Computed values

r2SCAN meta-GGA gives SrCa3Ru2O8 (Iba2) a spin polarisation of current of -100 %.